{"compound": "CaZnO₂", "space_group": "P3₁21, trigonal", "method": "vdW-DF-cx", "cell volume V (12 atoms) [Å³]": 165.5}
{"compound": "Ca₂Pd₆Ga", "space_group": "C2/m, monoclinic", "method": "HISS", "cell volume V [Å³]": 328.4, "number of atoms in the cell": 18}
{"compound": "MoWTi₂Si₄", "space_group": "Pmm2, orthorhombic", "method": "SevenNet-l3i5 (machine-learned potential)", "cell volume V (8 atoms) [Å³]": 119.3}
{"compound": "Cs₂OsWO₈", "space_group": "I4̄2m, tetragonal", "method": "r2SCAN", "cell volume V [Å³]": 521.3, "number of formula units Z": 2}
{"compound": "NiAl3", "space_group": "Pmmm", "method": "SCAN", "cell volume V [Å³]": 54.80, "number of atoms in the cell": 4, "volume per atom [Å³]": 13.70}
{"compound": "PbGe₂Se₃", "space_group": "P3̄m1, trigonal", "method": "PET-MAD-S 1.6 (machine-learned potential)", "cell volume V [Å³]": 148.6, "number of formula units Z": 1}
{"compound": "Ga6BN2As5", "space_group": "Cm", "method": "PBEsol", "cell volume V (28 atoms) [Å³]": 494.6}
{"compound": "AgAl", "space_group": "R-3m", "method": "PBE", "cell volume V (hexagonal axes, Z = 3) [Å³]": 101.8}
{"compound": "BaCuCrS₃", "space_group": "P2₁/m, monoclinic", "method": "SevenNet-0 (machine-learned potential)", "cell volume V (12 atoms) [Å³]": 248.8}
{"compound": "CdZn₂Ga₂O₆", "space_group": "R3m, rhombohedral", "method": "PBEsol", "cell volume V (hexagonal axes) [Å³]": 388.6, "number of atoms in the cell": 33, "volume per atom [Å³]": 11.78}
{"compound": "Ti₆In₂O", "space_group": "Fm3̄m, cubic", "method": "LDA", "cell volume V (36 atoms) [Å³]": 545.7, "volume per atom [Å³]": 15.16}
{"compound": "B2 AuCd", "space_group": "Pm3̄m, cubic", "method": "r2SCAN", "cell volume V [Å³]": 37.92, "number of formula units Z": 1}
{"compound": "NaGe₃P₃", "space_group": "Pmc2₁, orthorhombic", "method": "revPBE+D3", "cell volume V [Å³]": 296.1, "number of formula units Z": 2}
{"compound": "Ba₂V₂O₇", "space_group": "P1̄, triclinic", "method": "r2SCAN", "cell volume V (44 atoms) [Å³]": 721.2, "volume per atom [Å³]": 16.39}
{"compound": "Ba2SiO4", "space_group": "P21/m", "method": "PBEsol", "cell volume V (14 atoms) [Å³]": 245.9}
{"compound": "ZrBr₂I₂", "space_group": "C2/c, monoclinic", "method": "r²SCAN+D3(BJ)", "cell volume V [Å³]": 736.4, "number of formula units Z": 4}
{"compound": "ZnGa₂GeN₄", "space_group": "Pmm2, orthorhombic", "method": "PBEsol", "cell volume V (8 atoms) [Å³]": 91.54}
{"compound": "SnHg₂ZnTe₄", "space_group": "R3m, rhombohedral", "method": "r2SCAN", "cell volume V (hexagonal axes) [Å³]": 865.2, "number of formula units Z": 3, "volume per atom [Å³]": 36.05}
{"compound": "Ti₂GaN", "space_group": "P6₃/mmc, hexagonal", "method": "PBEsol", "cell volume V [Å³]": 101.2, "number of formula units Z": 2}
{"compound": "Co₂₅Al₄", "space_group": "I4̄3m, cubic", "method": "r2SCAN", "cell volume V (58 atoms) [Å³]": 647.9, "volume per atom [Å³]": 11.17}
{"compound": "ScGa2Al3N6", "space_group": "C2/m", "method": "r2SCAN", "cell volume V [Å³]": 220.0, "number of formula units Z": 2, "volume per atom [Å³]": 9.169}
{"compound": "VO₂", "space_group": "Pnma, orthorhombic", "method": "PBE", "cell volume V (12 atoms) [Å³]": 191.4}
{"compound": "Cd₈Mg₂SeSTe₈", "space_group": "P1, triclinic", "method": "PBEsol", "cell volume V [Å³]": 639.3, "number of formula units Z": 1, "volume per atom [Å³]": 31.97}
{"compound": "TaCu₂Al", "space_group": "P4/mmm, tetragonal", "method": "LDA", "cell volume V [Å³]": 52.91, "number of formula units Z": 1}
{"compound": "CaBaHf₂O₆", "space_group": "Amm2, orthorhombic", "method": "PBEsol", "cell volume V [Å³]": 274.7, "number of formula units Z": 2, "volume per atom [Å³]": 13.73}
{"compound": "HfSi", "space_group": "Cmmm", "method": "PET-OMat-S (machine-learned potential)", "remark": "doubtful: it relaxed to a cell whose proportions differ from the given one's by over 8%", "cell volume V (4 atoms) [Å³]": 71.11, "volume per atom [Å³]": 17.78}
{"compound": "K₃Ba₂TcO₆", "space_group": "C2/m, monoclinic", "method": "r2SCAN", "cell volume V [Å³]": 424.6, "number of formula units Z": 2, "volume per atom [Å³]": 17.69}
{"compound": "CaMg₂Cd", "space_group": "Cmcm, orthorhombic", "method": "r2SCAN", "cell volume V [Å³]": 420.6, "number of atoms in the cell": 16, "volume per atom [Å³]": 26.29}
{"compound": "BeHfTe", "space_group": "Cmcm, orthorhombic", "method": "optB86b-vdW", "cell volume V [Å³]": 238.1, "number of formula units Z": 4, "volume per atom [Å³]": 19.84}
{"compound": "cubic CrN", "method": "TM", "remark": "not the ground state", "cell volume V (Z = 4) [Å³]": 71.83}
{"compound": "La₃AgAl₃Ge₂", "space_group": "P6̄2m, hexagonal", "method": "PET-MAD-S 1.6 (machine-learned potential)", "cell volume V [Å³]": 210.1, "number of formula units Z": 1}
{"compound": "Ba2AgAs", "space_group": "R-3m", "method": "PBEsol", "cell volume V (hexagonal axes) [Å³]": 454.7, "number of formula units Z": 3, "volume per atom [Å³]": 37.89}